Calculated properties

HSE gives HgZn4SeTe4 [Cm, no. 8] a computed smallest direct gap of 1.332 eV.